First-principles data

* hexagonal AlZr3 [#187]: HSE unit cell volume 88.31 Å³, number of atoms in the cell 4